compound	space group	theory	result
tetragonal CuNi2Sc5	I4/mcm	r²SCAN	ρλ along the worst axis 28.1 ×10⁻¹⁶ Ω m²; charge-current spin polarization Pj -2 %
Y2AgPO2	P63/mmc	r²SCAN	formation energy -2.37 eV atom⁻¹